{"compound": "titanium iron germanide Ti2Fe3Ge", "space_group": "P63/mmc", "method": "r²SCAN with spin–orbit coupling", "spin contribution to the magnetization [T]": 0.60}
{"compound": "MoCrIr2", "space_group": "P4/mmm", "method": "r2SCAN", "wavelength at the reflectance minimum [nm]": 460, "reflectance R(λ_dip) [%]": 59}
{"compound": "RuSeF", "space_group": "P3m1", "method": "r2SCAN", "magnetic moment per atom [Bohr magnetons per atom]": 0.33}
{"compound": "rubidium yttrium scandium telluride Rb2YScTe4", "space_group": "P2/m", "system": "F_Te center, on the 2m position with fractional coordinates 0.24, 0, 0.7", "method": "HSE06", "(0/+1) level relative to the valence band maximum [eV]": 1.70, "(0/+1) level's depth below the conduction band minimum [eV]": 0.06}
{"compound": "bismuth magnesium vanadium oxide BiMgVO5", "space_group": "P21/c", "system": "(10-1) face, outermost layer half a layer of O, subsurface half a layer of O, O, BiMg, O, V, 2 O, V, O, BiMg, O, 2 O, 2 O and O, from the bulk band edges", "method": "r2SCAN", "conduction band minimum below the vacuum level [eV]": 3.66}
{"compound": "vanadium molybdenum phosphide VMoP2", "space_group": "P-3m1", "method": "r2SCAN", "wavelength at the reflectance minimum [nm]": 460, "reflectance R(λ_dip) [%]": 47}
{"compound": "InTeS2", "space_group": "R-3m", "method": "r²SCAN+rVV10", "bulk modulus K [GPa]": 65}
{"compound": "IrSc in contact with a-Al2O3", "method": "r²SCAN with HSE06 band edges", "remark": "a learned potential made the glass; doubtful", "hole injection barrier [eV]": 4.754}
{"compound": "PdSi/InAs(100) contact", "method": "r2SCAN", "energy per unit interface area [J/m²]": 0.637}
{"compound": "K3SbSe4", "space_group": "R3c", "system": "conduction electrons", "method": "r²SCAN with spin–orbit coupling", "max. power factor/τ (T = 300 K) [×10¹⁰ W/(m K² s)]": 3.1, "max. power factor/τ (T = 600 K) [×10¹⁰ W/(m K² s)]": 7.7, "max. power factor/τ (T = 900 K) [×10¹⁰ W/(m K² s)]": 10}
{"compound": "Sr2Cu6P3", "space_group": "P-62m", "method": "r2SCAN", "wavelength at the reflectance minimum [nm]": 520, "reflectance R(λ_dip) [%]": 35}
{"compound": "PbGe(PO4)2", "space_group": "C2/c", "system": "hole-type charge carriers", "method": "r²SCAN with spin–orbit coupling", "S at carrier concentration 1e+18 cm⁻³ and T = 600 K [μV K⁻¹]": 698, "S at carrier concentration 1e+19 cm⁻³ and T = 600 K [μV K⁻¹]": 500, "S at carrier concentration 1e+20 cm⁻³ and T = 600 K [μV K⁻¹]": 304, "S at carrier concentration 1e+21 cm⁻³ and T = 600 K [μV K⁻¹]": 128}
{"compound": "AgTiO(PO4)", "space_group": "Pna21", "method": "r²SCAN shifted to the HSE06 gap", "long-wavelength refractive index": 1.91, "optical dielectric constant": 3.66, "n at 589 nm": 1.96, "optical birefringence (λ → ∞)": 0.039, "birefringence at a wavelength of 589 nm": 0.045, "Abbe no.": 25}
{"compound": "Ti8Mn3Ag", "space_group": "P4/mmm", "method": "WC", "cell volume per atom [Å³ per atom]": 14.8}
{"compound": "Mn-Pd-Al compound Mn2Pd5Al", "space_group": "Pbam", "method": "r2SCAN", "largest atomic magnetic moment [μ_B]": 4.16, "magnetisation μ0M [T]": 0.93, "magnitude of the spin polarisation of the Fermi-level density of states [%]": 49, "E(lowest non-FM order) − E(FM) [meV per magnetic atom]": 18}
{"compound": "zinc-blende GaP(110) slab", "space_group": "F-43m", "method": "r2SCAN", "γ_surf [J/m²]": 0.91, "observed": "surface energy 1.9 J/m² (zinc-blende, (110) face)"}
{"compound": "Zn3(BO3)(PO4)", "space_group": "Cm", "method": "r2SCAN", "band gap pressure coefficient [meV/GPa]": 39.1, "theoretical hydrostatic deformation potential of the gap (dE_g/dlnV) [eV]": -4.02, "theoretical derivative of the smallest direct gap with respect to ln V [eV]": -3.52, "modulus of hydrostatic compression [GPa]": 103}
{"compound": "Sr4S3Se", "space_group": "Pm-3m", "method": "PET-MAD-S 1.6+D3(BJ) (machine-learned potential)", "longitudinal wave speed cL in a polycrystal [km s⁻¹]": 5.041, "vt (polycrystal) [km s⁻¹]": 3.003, "Debye temperature ΘD from the average sound velocity [K]": 326.1}
{"compound": "calcium lanthanum selenide CaLa2Se3", "space_group": "Immm", "method": "r²SCAN+rVV10", "magnitude of e²qQ/h at the La site [MHz]": 5.81, "highest-frequency La NQR line [MHz]": 1.20}
{"compound": "Nb-Co compound Nb2Co3", "space_group": "I4/mmm", "system": "keeping the Nb2Ru3 lattice", "method": "r2SCAN", "electronic density of states near the Fermi level (within about 0.2 eV) [states/eV per atom]": 0.529, "near-EF spin polarization [%]": -1.85, "maximum spin magnetic moment on a single atom [μ_B]": 1.822}
{"compound": "strontium lead telluride SrPb2Te3", "space_group": "P-3m1", "method": "LDA", "theoretical smallest direct gap [eV]": 1.096}
{"compound": "Mn2NbO3(PO4)", "space_group": "Cm", "method": "r²SCAN+U", "largest phonon frequency in the Brillouin zone [cm^-1]": 1112, "highest long-wavelength LO phonon frequency ωLO [cm^-1]": 1112, "mean vibrational frequency [cm^-1]": 413, "Debye temperature from the first moment of the phonon density of states [K]": 791, "largest frequency gap in the phonon band structure [cm^-1]": 102, "zero-point vibrational energy [meV per atom]": 76.7}
{"compound": "Au", "space_group": "Fm-3m", "system": "+3% axial strain along [110] at fixed cross-section", "method": "WC", "remark": "doubtful", "strain energy per atom [meV per atom]": 11.19}
{"compound": "hafnium palladium arsenide HfPdAs", "space_group": "P-62m", "method": "r2SCAN", "Hf-projected mean phonon frequency [cm^-1]": 97, "Pd-projected mean phonon frequency [cm^-1]": 117, "As-projected mean phonon frequency [cm^-1]": 183}